DFT results

When triclinic La₄Cu₆MnS₁₀ (P1̄) is calculated with r²SCAN shifted to the HSE06 gap, the real part of the refractive index at 589 nm with the electric field 11° off the a axis is 2.97, the refractive index n for 589 nm light polarised nearly perpendicular to (010) is 3.05 and the index of refraction at 589 nm for light polarized 26° from the c-axis is 3.08.